1. CdBeSSe (space group Cm): PET-OMat-S (machine-learned potential) conventional cell volume (16 atoms) 340.7 Å³
2. W₂Mo₅ (space group I4/mmm, tetragonal): SevenNet-l3i5 (machine-learned potential) unit cell volume 223.7 Å³, number of atoms in the cell 14
3. HfZr₂ (space group P6/mmm, hexagonal): r2SCAN+D3(BJ)-ATM unit cell volume (Z = 1) 67.16 Å³
4. Mg₃Sn₃Se₂Te₄ (space group C2/m, monoclinic): DFT-PBEsol cell volume V (24 atoms) 649.9 Å³
5. TbSBr (space group Pmmn, orthorhombic): r2SCAN+D3(BJ) (remark: not the ground state) volume of the conventional unit cell (6 atoms) 176.0 Å³
6. InAgSeTe (space group R-3m): PET-OMat-S (machine-learned potential) volume of the unit cell (hexagonal axes) 667.9 Å³, number of formula units Z 6, volume per atom 27.83 Å³
7. Li₄CuCl₅ (space group C2/m, monoclinic): DFT-PBEsol volume of the unit cell (20 atoms) 322.8 Å³
8. Cs₂AuAlH₆ (space group Cm, monoclinic): DFT-PBEsol cell volume V (Z = 2) 390.0 Å³, volume per atom 19.50 Å³
9. nickel monocarbide (space group P3̄m1, trigonal): r2SCAN+rVV10 unit cell volume 301.4 Å³, number of formula units Z 16
10. Cs₂Ag₂Cd (space group Immm, orthorhombic): DFT-r2SCAN unit cell volume (Z = 2) 363.9 Å³, volume per atom 36.39 Å³
11. Mn₂VWO₆ (space group P1, triclinic): r2SCAN+U cell volume (Z = 1) 110.4 Å³
12. hexagonal Pd₂Ge: DFT-r2SCAN cell volume V 135.2 Å³, number of atoms in the cell 9, volume per atom 15.02 Å³